Calculations on holes in In2GaAs3 (I-4m2) with HSE06+SOC yield an absolute Seebeck coefficient S(T = 600 K) at doping level N = 1e+18 cm⁻³ of 524 μV/K, an absolute Seebeck coefficient S(T = 600 K) at doping level N = 1e+19 cm⁻³ of 345 μV/K, an absolute Seebeck coefficient S(T = 600 K) at doping level N = 1e+20 cm⁻³ of 175 μV/K and an absolute Seebeck coefficient S(T = 600 K) at doping level N = 1e+21 cm⁻³ of 73 μV/K.
Calculations on monoclinic Cr2 Ni1 O7 (P21/c) with r²SCAN+U yield a bulk modulus B0 of 27 GPa.